Computed values

compound; space group; functional; remark; result
tetragonal Sr6V5C5F12; P-4m2, tetragonal; DFT (r2SCAN); -; total magnetic moment 0.00 μB per formula unit
TiFe3N; Pm-3m; WC; another spin order may be lower; net moment per formula unit 1.39 μB
orthorhombic Mn3Ga2Al; Cmmm, orthorhombic; DFT (LDA); other calculations of this phase find no net moment; total magnetic moment per formula unit 7.23 μB
AgScS2; C2221; r2SCAN+rVV10; -; total spin moment per formula unit 0.00 μB
rhombohedral cobalt(III) oxyhydroxide (CoO(OH)); R3m, rhombohedral; HSE06+D3; -; total magnetic moment per formula unit 0.00 μB
tetragonal RuGaAl; P4/nmm, tetragonal; DFT (r2SCAN); -; total spin moment 0.00 μB/formula unit
monoclinic Mg2ZnS3; Cc, monoclinic; hybrid DFT (HSE06); -; total magnetic moment 0.00 μB per formula unit
monoclinic Cs3NpSn2Te6; C2/m, monoclinic; r2SCAN+rVV10; -; total magnetic moment 0.00 μB per formula unit
rhombohedral Mn3WO6; R-3, rhombohedral; DFT (r2SCAN); -; net moment per formula unit 0.00 μB
Ca3Al2O6; P21; r2SCANh; -; total spin moment per formula unit 0.00 μB
tetragonal PrMn2GeSi; I4mm, tetragonal; DFT (PBEsol); other calculations of this phase find no net moment; total magnetic moment per formula unit 5.16 μB
tetragonal LiMn2AgAs2; P4/nmm, tetragonal; hybrid DFT (HSE06); -; magnetic moment per formula unit 0.00 μB
orthorhombic AgCuF3; Pnma, orthorhombic; WC; -; net moment per formula unit 0.10 μB
hexagonal Ba3In2Sn2Cl2; P6_3/mmc, hexagonal; r2SCAN+rVV10; -; magnetic moment per formula unit 0.00 μB
monoclinic La2CuS4; P2_1/c, monoclinic; r2SCAN+rVV10; -; magnetic moment 0.00 μB/formula unit
orthorhombic Ca2NbO3N; Pca2_1, orthorhombic; r2SCAN+rVV10; -; net magnetic moment 0.00 μB per formula unit
CoRhFeGa; Pmmm; HISS; another spin order may be lower; net magnetic moment 5.26 μB/formula unit
orthorhombic Ca4AlSi3; Imm2, orthorhombic; DFT (PBEsol); -; net moment 0.00 μB/formula unit
orthorhombic Zn2CrGe2; Imm2, orthorhombic; WC; another spin order may be lower; magnetic moment 1.94 μB/formula unit
rhombohedral MgCr2SnSe6; R3, rhombohedral; DFT (r2SCAN); -; magnetic moment per formula unit 6.0 μB
tetragonal MnCuZn6; P4/mmm, tetragonal; PBEsol+SOC; -; total spin moment per formula unit 3.04 μB
Ga3CrTe6; P2/c; r2SCAN+rVV10; the magnetic order is undecided; magnetic moment 2.99 μB/formula unit
rhombohedral Rh2Ir2Cu; R-3m, rhombohedral; DFT (r2SCAN); -; total spin moment 0.00 μB/formula unit
LiLuO2; I41/amd; HSEsol; -; total magnetic moment per formula unit 0.00 μB
Ti2TaV3C4; P-3m1; optB88-vdW+SOC; another spin order may be lower; total moment μ_tot 1.81 μB per formula unit
orthorhombic niobium dioxide bromide (NbO2Br); Cmcm, orthorhombic; DFT (r2SCAN); -; magnetic moment per formula unit 0.00 μB
orthorhombic La3Zn3Al2; Cmcm, orthorhombic; DFT (r2SCAN); -; magnetic moment 0.00 μB per formula unit
monoclinic Tl3Ce2SnS6; C2/m, monoclinic; r2SCAN+rVV10; -; total spin moment per formula unit 0.00 μB
tetragonal CsBrF; P4/mmm, tetragonal; optB86b-vdW; -; total magnetic moment 0.00 μB/formula unit
CoNi3; R-3m; DFT (r2SCAN); -; net magnetic moment 3.95 μB/formula unit
orthorhombic Ba2VS3F2; Pnma, orthorhombic; DFT (r2SCAN); -; magnetic moment per formula unit 1.00 μB
CaTi4O9; P4; DFT (r2SCAN); -; total moment μ_tot 0.00 μB per formula unit